Calculated properties

1. Bi2Se2Te [Immm, orthorhombic]: DFT-LDA unit cell volume 323.5 Å³, number of formula units Z 2
2. AlGa5P2As4 [P1, triclinic]: GFN1-xTB (tight binding) volume of the conventional unit cell 277.3 Å³, number of atoms in the cell 12, volume per atom 23.11 Å³
3. ordered Mg0.25Zn0.75O [P3m1, trigonal]: DFT (PBE) unit cell volume 98.77 Å³, number of atoms in the cell 8
4. CaZn2 [Imma, orthorhombic]: AM05 unit cell volume 242.6 Å³, number of formula units Z 4
5. ordered Hf0.75Zr0.25NiGe [Pm, monoclinic]: DFT (PBEsol) unit cell volume 179.6 Å³, number of atoms in the cell 12, volume per atom 14.97 Å³
6. Sr3Pt2Cu4 [C2/m]: r2SCAN meta-GGA conventional cell volume (Z = 2) 399.2 Å³
7. Ba4CoTi3O11 [Cmm2]: r2SCAN meta-GGA cell volume 514.5 Å³, number of formula units Z 2, volume per atom 13.54 Å³
8. CoPd2Ni5Si8 [Pm, monoclinic]: GFN1-xTB (tight binding) (remark: doubtful: it relaxed to a cell whose proportions differ from the given one's by over 8%) unit cell volume (16 atoms) 225.1 Å³